DFT results

SiHBr3 in P63, at 2 GPa; rVV10; atomic volume 24.9 Å^3/atom